According to r2SCAN, SrGa2Te4 in Cccm (remark: doubtful) has a harmonic mean of the directional hole effective masses of 0.516 m_0. According to LDA, In2CS in I-42d (+4.5% uniaxial strain along [110]) has a harmonic mean of the directional hole effective masses of 0.180 m_0, a total energy per atom referenced to zero strain of 12.01 meV/atom and a tension-positive uniaxial stress of 4.149 GPa. According to rVV10, C4H20B4Cl2N2O6 in P-1 (under 3 GPa pressure) (remark: doubtful) has a harmonic mean of the directional hole effective masses of 5.253 m_0. According to PBEsol, InGaAlN3 in P3m1 (remark: doubtful) has a harmonic mean of the directional hole effective masses of 0.387 m_0. At the PBEsol level, MgGeSb2 in I-42d (remark: doubtful: the gap is so narrow that the bands may be inverted) shows a harmonic mean of the directional hole effective masses of 0.067 m_0. At the r2SCAN+D4 level, C2H4N2S2 in P21/c (at 4 GPa) shows a harmonic mean of the directional hole effective masses of 2.387 m_0. At the r2SCAN level, CaZn2Se3 in P3m1 shows a harmonic mean of the directional hole effective masses of 0.564 m_0. At the LDA level, Au2HgSiS3Se in Cm (fixed Ag2HgSiS3Se cell) shows a harmonic mean of the directional hole effective masses of 0.344 m_0. At the MS-B86bl level, PbB2HfS6 in R-3 shows a harmonic mean of the directional hole effective masses of 0.670 m_0. According to r2SCAN, BaSrWMoO8 in I-4 has a harmonic mean of the directional hole effective masses of 2.733 m_0, a highest Gamma-point phonon wavenumber of the calculated cell of 939.7 cm⁻¹ and a mixing energy relative to Ba2WMoO8 and Sr2WMoO8 in the I-4 structure of 10.45 meV/atom. At the PBEsol level, Ba2TlNbO6 in I4/m (remark: doubtful) shows a harmonic mean of the directional hole effective masses of 0.805 m_0. According to optB88-vdW, C7H5P in Pc (remark: doubtful) has a harmonic mean of the directional hole effective masses of 3.370 m_0. According to r2SCAN+rVV10, C5FeO5 in C2/c ((001) biaxial strain, ε = +2%) (remark: doubtful) has a harmonic mean of the directional hole effective masses of 6.454 m_0. At the PBEsol level, GaNbO4 (gallium niobate) in I-4 (remark: doubtful) shows a harmonic mean of the directional hole effective masses of 3.825 m_0. According to mBEEF, ZrSi3C4 in P-4m2 (remark: doubtful) has a harmonic mean of the directional hole effective masses of 0.730 m_0. At the HSE06+D3 level, Li2H6SO3 in Amm2 shows a harmonic mean of the directional hole effective masses of 1.171 m_0. At the r2SCAN+D3(BJ) level, Bi4S3Te3 in Cm (+3% biaxial strain in the (0001) plane) shows a harmonic mean of the directional hole effective masses of 1.724 m_0, a total energy per atom referenced to zero strain of 13.76 meV/atom and a ⟨σ_∥⟩ (tension positive) of 2.369 GPa. At the WC level, CdGeZn2O4 in P2/m shows a harmonic mean of the directional hole effective masses of 0.654 m_0. At the PBEsol+D3 level, Ga2AlP3 in Cm (under 3 GPa pressure) shows a harmonic mean of the directional hole effective masses of 0.318 m_0. At the PBEsol level, InAl4SbAs4 in Imm2 shows a harmonic mean of the directional hole effective masses of 0.186 m_0, a G_Hill of 34.02 GPa, a Young's modulus E in the Hill approximation of 86.77 GPa, a Poisson's ratio (Hill) of 0.276 and an empirical-model Hv of 5.136 GPa. At the r2SCAN+rVV10 level, C4H4N6S2 in C2/c (under 4 GPa pressure) shows a harmonic mean of the directional hole effective masses of 2.059 m_0. According to PBEsol+D3(BJ), Ba2AlIn3O8 in P3 has a harmonic mean of the directional hole effective masses of 0.814 m_0. At the LDA level, C14H16Cl2N2O6 in P-1 (at 8 GPa) (remark: doubtful) shows a harmonic mean of the directional hole effective masses of 3.187 m_0. According to optB88-vdW, LiZn2InSe4 in I-42m has a harmonic mean of the directional hole effective masses of 0.320 m_0.